Calculated properties

Task: estimate the r2SCAN meta-GGA result for orthorhombic Zr₂NbPt in #40.
Answer: ΔE_hull 60 meV per atom, cohesive energy per atom 6.43 eV atom⁻¹, electronic DOS g(E_F) 0.74 per eV per atom, unrenormalised electronic heat capacity coefficient 7.04 mJ/(mol K²), density 10.23 g/cm^3 and heat of formation with spin-orbit effects included -0.565 eV atom⁻¹

Q: What does r2SCAN meta-GGA give for Sc5Au in C2/m?
A: The ΔE_hull is 105 meV per atom, the cohesive energy per atom is 4.18 eV atom⁻¹, the electronic DOS g(E_F) is 0.87 per eV per atom, the unrenormalised electronic heat capacity coefficient is 12.36 mJ/(mol K²), the density is 5.04 g/cm^3 and the heat of formation with spin-orbit effects included is -0.267 eV atom⁻¹.

Task: estimate the r2SCAN+rVV10 result for hexagonal CsYbSe₂ in #194.
Answer: ΔE_hull 1 meV per atom, cohesive energy per atom 3.92 eV atom⁻¹, electronic DOS g(E_F) 0.74 per eV per atom, unrenormalised electronic heat capacity coefficient 6.96 mJ/(mol K²), density 6.13 g/cm^3 and heat of formation with spin-orbit effects included -1.835 eV atom⁻¹

Q: What does r2SCAN meta-GGA give for orthorhombic Sr₃In₄ in #71?
A: The ΔE_hull is 33 meV per atom, the cohesive energy per atom is 2.70 eV atom⁻¹, the electronic DOS g(E_F) is 0.42 per eV per atom, the unrenormalised electronic heat capacity coefficient is 6.93 mJ/(mol K²) and the density is 5.12 g/cm^3.

Task: estimate the r2SCAN meta-GGA result for BaAu6Al in P4/mmm.
Answer: ΔE_hull 87 meV per atom, cohesive energy per atom 3.68 eV atom⁻¹, electronic DOS g(E_F) 0.38 per eV per atom, unrenormalised electronic heat capacity coefficient 7.28 mJ/(mol K²), density 12.82 g/cm^3 and heat of formation with spin-orbit effects included -0.407 eV atom⁻¹

Task: estimate the r2SCAN meta-GGA result for YbCuAs2 in P4/nmm.
Answer: ΔE_hull 0.0 meV per atom, cohesive energy per atom 3.70 eV atom⁻¹, electronic DOS g(E_F) 0.79 per eV per atom, unrenormalised electronic heat capacity coefficient 7.44 mJ/(mol K²), density 8.68 g/cm^3 and heat of formation with spin-orbit effects included -0.807 eV atom⁻¹

Q: What does r2SCAN meta-GGA give for tetragonal ordered Hf₀.₅Zr₀.₅TiAs in #107?
A: The ΔE_hull is 4 meV per atom, the cohesive energy per atom is 5.57 eV atom⁻¹, the electronic DOS g(E_F) is 0.45 per eV per atom, the unrenormalised electronic heat capacity coefficient is 3.18 mJ/(mol K²), the density is 8.16 g/cm^3 and the heat of formation with spin-orbit effects included is -1.044 eV atom⁻¹.

Task: estimate the r2SCAN meta-GGA result for monoclinic Mg₄Pd₂In₅ in #10.
Answer: ΔE_hull 15 meV per atom, cohesive energy per atom 2.81 eV atom⁻¹, electronic DOS g(E_F) 0.32 per eV per atom, unrenormalised electronic heat capacity coefficient 8.4 mJ/(mol K²) and density 6.37 g/cm^3

Task: estimate the r2SCAN meta-GGA result for orthorhombic Y₃MgPd₂CuAl₂ in #38.
Answer: ΔE_hull 6 meV per atom, cohesive energy per atom 4.40 eV atom⁻¹, electronic DOS g(E_F) 0.63 per eV per atom, unrenormalised electronic heat capacity coefficient 13.41 mJ/(mol K²) and density 5.68 g/cm^3

Q: What does r2SCAN meta-GGA give for orthorhombic Mn₂Pd₃Cu in #47?
A: The ΔE_hull is 0.0 meV per atom, the cohesive energy per atom is 4.20 eV atom⁻¹, the electronic DOS g(E_F) is 0.29 per eV per atom, the unrenormalised electronic heat capacity coefficient is 4.08 mJ/(mol K²) and the density is 9.57 g/cm^3.

Q: What does r2SCAN+rVV10 give for orthorhombic La₂CuSnSe₅ in #36?
A: The ΔE_hull is 60 meV per atom, the cohesive energy per atom is 4.73 eV atom⁻¹, the electronic DOS g(E_F) is 0.31 per eV per atom, the unrenormalised electronic heat capacity coefficient is 6.66 mJ/(mol K²), the density is 6.42 g/cm^3 and the heat of formation with spin-orbit effects included is -1.443 eV atom⁻¹.

Task: estimate the r2SCAN meta-GGA result for Mn2CrGe in F-43m.
Answer: ΔE_hull 85 meV per atom, cohesive energy per atom 3.51 eV atom⁻¹, electronic DOS g(E_F) 0.45 per eV per atom, unrenormalised electronic heat capacity coefficient 4.28 mJ/(mol K²) and density 6.66 g/cm^3

Task: estimate the r2SCAN+rVV10 result for rhombohedral Sr₂PtAl in #160.
Answer: ΔE_hull 28 meV per atom, cohesive energy per atom 4.11 eV atom⁻¹, electronic DOS g(E_F) 0.79 per eV per atom, unrenormalised electronic heat capacity coefficient 7.44 mJ/(mol K²), density 4.92 g/cm^3 and heat of formation with spin-orbit effects included -0.659 eV atom⁻¹

Q: What does r2SCAN meta-GGA give for orthorhombic YScIr₂Ge₄ in #71?
A: The ΔE_hull is 0.0 meV per atom, the cohesive energy per atom is 5.57 eV atom⁻¹, the electronic DOS g(E_F) is 0.31 per eV per atom, the unrenormalised electronic heat capacity coefficient is 5.84 mJ/(mol K²), the density is 9.20 g/cm^3 and the heat of formation with spin-orbit effects included is -0.827 eV atom⁻¹.

Q: What does r2SCAN meta-GGA give for tetragonal Cu₅SnAs in #123?
A: The ΔE_hull is 86 meV per atom, the cohesive energy per atom is 3.60 eV atom⁻¹, the electronic DOS g(E_F) is 0.26 per eV per atom, the unrenormalised electronic heat capacity coefficient is 4.27 mJ/(mol K²), the density is 8.33 g/cm^3 and the heat of formation with spin-orbit effects included is 0.058 eV atom⁻¹.

Task: estimate the r2SCAN meta-GGA result for orthorhombic Ho₂Al₃Ge₄ in #64.
Answer: ΔE_hull 59 meV per atom, electronic DOS g(E_F) 0.23 per eV per atom, unrenormalised electronic heat capacity coefficient 4.86 mJ/(mol K²) and density 6.82 g/cm^3

Task: estimate the r2SCAN meta-GGA result for tetragonal LaNiIrAs₂ in #129.
Answer: ΔE_hull 8 meV per atom, cohesive energy per atom 5.20 eV atom⁻¹, electronic DOS g(E_F) 0.47 per eV per atom, unrenormalised electronic heat capacity coefficient 5.55 mJ/(mol K²), density 9.88 g/cm^3 and heat of formation with spin-orbit effects included -0.902 eV atom⁻¹

Task: estimate the r2SCAN meta-GGA result for orthorhombic Ba₂AuZn₃ in #69.
Answer: ΔE_hull 33 meV per atom, cohesive energy per atom 2.38 eV atom⁻¹, electronic DOS g(E_F) 0.56 per eV per atom, unrenormalised electronic heat capacity coefficient 7.86 mJ/(mol K²), density 6.59 g/cm^3 and heat of formation with spin-orbit effects included -0.399 eV atom⁻¹

Task: estimate the r2SCAN meta-GGA result for Cu3Au-type Ag₃Au.
Answer: ΔE_hull 0.0 meV per atom, cohesive energy per atom 3.07 eV atom⁻¹, electronic DOS g(E_F) 0.25 per eV per atom, unrenormalised electronic heat capacity coefficient 2.36 mJ/(mol K²), density 12.48 g/cm^3 and heat of formation with spin-orbit effects included -0.058 eV atom⁻¹

Task: estimate the r2SCAN meta-GGA result for orthorhombic BaRhIn in #62.
Answer: ΔE_hull 30 meV per atom, cohesive energy per atom 3.77 eV atom⁻¹, electronic DOS g(E_F) 0.51 per eV per atom, unrenormalised electronic heat capacity coefficient 3.63 mJ/(mol K²) and density 7.61 g/cm^3

Q: What does r2SCAN meta-GGA give for tetragonal Zr₃Cu₅ in #123?
A: The ΔE_hull is 61 meV per atom, the cohesive energy per atom is 4.69 eV atom⁻¹, the electronic DOS g(E_F) is 0.40 per eV per atom, the unrenormalised electronic heat capacity coefficient is 7.60 mJ/(mol K²) and the density is 7.78 g/cm^3.

Q: What does r2SCAN meta-GGA give for monoclinic Ba₃Zn₄Si₂ in #12?
A: The ΔE_hull is 30 meV per atom, the cohesive energy per atom is 2.74 eV atom⁻¹, the electronic DOS g(E_F) is 0.49 per eV per atom, the unrenormalised electronic heat capacity coefficient is 10.44 mJ/(mol K²) and the density is 4.91 g/cm^3.

Task: estimate the r2SCAN meta-GGA result for Ti4WPd3 in P4/mmm.
Answer: ΔE_hull 53 meV per atom, cohesive energy per atom 5.28 eV atom⁻¹, electronic DOS g(E_F) 0.83 per eV per atom, unrenormalised electronic heat capacity coefficient 15.76 mJ/(mol K²), density 9.12 g/cm^3 and heat of formation with spin-orbit effects included -0.396 eV atom⁻¹

Q: What does r2SCAN meta-GGA give for tetragonal LaNiPdSnAs in #129?
A: The ΔE_hull is 72 meV per atom, the cohesive energy per atom is 4.64 eV atom⁻¹, the electronic DOS g(E_F) is 0.49 per eV per atom, the unrenormalised electronic heat capacity coefficient is 5.75 mJ/(mol K²), the density is 8.31 g/cm^3 and the heat of formation with spin-orbit effects included is -0.875 eV atom⁻¹.